LiAl3As2Te2 in P-4m2 was studied in r2SCAN meta-GGA, where its net magnetic moment μ equals 0.00 μB/atom. Within r2SCAN+U, spinel cadmium chromium selenide in Fd-3m is found to have a G of 28 GPa and a Young's modulus E of 74 GPa. Ca2MnTiO6 in P21/c was studied in r2SCAN+U, where its calculated smallest valence-to-conduction band separation at the same k-point equals 2.12 eV. CaMoS4 in C2/m was studied in r2SCAN meta-GGA, where its theoretical density equals 2.59 g cm⁻³, its ΔE vs. competing phases equals 207 meV per atom and its atomization energy per atom equals 4.34 eV per atom. Within r2SCAN+U, ZnMnF6 in R-3 (at 600 K) is found to have a frequency at which the normalised accumulated lattice thermal conductivity for 100 nm crystallites reaches 50% of 69 cm^-1 and a frequency at which the normalised accumulated lattice thermal conductivity for 100 nm crystallites reaches 90% of 238 cm^-1. Within r2SCAN+rVV10, Cs2Rb2ZnAs2 in R-3m is found to have an electron density-of-states effective mass of 0.28 m₀, an effective density of states for electrons at T = 300 K of 3.8e+18 cm^-3, a spacing of the two lowest CBs of 1.43 eV, a hole effective mass of 1.6 m₀, a hole DOS effective mass of 3.2 m₀ and a hole effective density of states (Nv) at 300 K of 1.5e+20 cm^-3. CsPbBr2Cl in Cmcm was studied in r2SCAN+SOC, where its spin splitting of the valence band equals 0.00 meV, its k-linear spin-splitting coefficient of the valence band equals 0.00 eV Å, its CB spin splitting equals 0.00 meV and its conduction band spin splitting parameter α_c equals 0.00 eV Å. Within r2SCAN meta-GGA, Zr2InN in R-3m is found to have an elastic tensor component C11 of 258 GPa, an elastic tensor component C12 of 63.5 GPa, an elastic tensor component C13 of 94.1 GPa, an elastic tensor component C33 of 236 GPa, an elastic tensor component C44 of 72.5 GPa and an elastic tensor component C14 of 28.2 GPa. Within r2SCAN+rVV10, TaNb2WTe8 in Imm2 is found to have a Ta-site V_zz of -20.4 ×10²¹ V/m², an EFG asymmetry parameter η at the Ta site of 0.24, a Ta NQCC (absolute value) of 1562 MHz, a highest nuclear quadrupole resonance frequency of tantalum of 333 MHz, a Nb-site V_zz of -7.73 ×10²¹ V/m² and an EFG asymmetry parameter η at the Nb site of 0.15. Holes in antifluorite Rb2S in Fm-3m was studied in HSE06+SOC, where its Seebeck coefficient at 600 K and a carrier concentration of 1e+18 cm⁻³ equals 867 μV/K, its Seebeck coefficient at 600 K and a carrier concentration of 1e+19 cm⁻³ equals 669 μV/K, its Seebeck coefficient at 600 K and a carrier concentration of 1e+20 cm⁻³ equals 470 μV/K and its Seebeck coefficient at 600 K and a carrier concentration of 1e+21 cm⁻³ equals 272 μV/K. Within r2SCAN+rVV10 shifted to the HSE06 gap, Cs3CeAc2Te6 in C2/m is found to have a calculated optical absorption onset relative to E_g of 1.30 eV, an E_onset (direct absorption, α = 10/μm) of 4.10 eV, an α_direct at λ = 589 nm of 0.00 per μm and an ideal solar conversion efficiency of a 0.5 micron thick PV cell without phonon-assisted absorption of 1.2 %. Within r2SCAN meta-GGA, LuB3 in Pbam is found to have a theoretical density of 7.65 g cm⁻³, a ΔE vs. competing phases of 241 meV per atom, an atomization energy per atom of 6.15 eV per atom and a DOS at E_F of 0.31 per eV per atom.